First-principles data

According to HSE12s, Y2PtPdP2 (P-6m2) has a density of states within about 0.2 eV of the Fermi energy of 0.319 states/eV per atom.
At the r2SCAN level, MnVSe₃ (P2₁/m) (+1.5% biaxial strain in the (001) plane) shows a density of states within about 0.2 eV of the Fermi energy of 0.355 states/eV per atom and a highest spin magnetic moment among all atomic sites of 3.832 Bohr magnetons.
According to r²SCAN+SOC, Mg₂PdAu₆(010) surface (C2/m) (5.9 Å film) has a density of states within about 0.2 eV of the Fermi energy of 0.378 states/eV per atom.
According to HSE06, TiPdIrAu (I4̄m2) has a density of states within about 0.2 eV of the Fermi energy of 0.319 states/eV per atom and an average electron speed at the Fermi level of 6.098 10⁵ m/s.
At the vdW-DF2 level, HfIr2In (P4/mmm) shows a density of states within about 0.2 eV of the Fermi energy of 0.384 states/eV per atom and an average electron speed at the Fermi level of 5.607 10⁵ m/s.
According to PBEsol, a (10-10) film of Hf2ZnC (about 8 Å thick (on the ordered crystal's own axes), with Pb for the outermost Zn) (remark: doubtful) has a density of states within about 0.2 eV of the Fermi energy of 0.525 states/eV per atom.
At the LDA level, GeSiC (Ima2) shows a density of states within about 0.2 eV of the Fermi energy of 0.396 states/eV per atom.
According to WC, Mg3GeN (Pm-3m) has a density of states within about 0.2 eV of the Fermi energy of 0.575 states/eV per atom.
At the vdW-DF-cx level, VPtS₃Se (Pm) (on the lattice of SnPtS3Se) shows a density of states within about 0.2 eV of the Fermi energy of 0.585 states/eV per atom, a spin polarization near the Fermi level of 73.64 % and a highest spin magnetic moment among all atomic sites of 1.346 Bohr magnetons.
At the PBEsol level, TiNi₂Al₃ (P3̄m1) shows a density of states within about 0.2 eV of the Fermi energy of 0.543 states/eV per atom, an orientationally averaged unscreened plasma frequency of 4.319 eV, an ab-plane unscreened plasma frequency of 3.943 eV, a ħω_p,c of 4.987 eV, a ⟨ρλ⟩ (orientational average) of 11.66 10⁻¹⁶ Ω m² and an in-plane ρλ product of 13.83 10⁻¹⁶ Ω m².
According to LDA, SrLaGe₄ (I4̄m2) has a density of states within about 0.2 eV of the Fermi energy of 0.413 states/eV per atom.
According to PBEsol, Ni6AlSe2 (I4mm) (remark: doubtful: the average over energy may be far from the value at the Fermi level itself, and can even change the other way) has a density of states within about 0.2 eV of the Fermi energy of 0.651 states/eV per atom.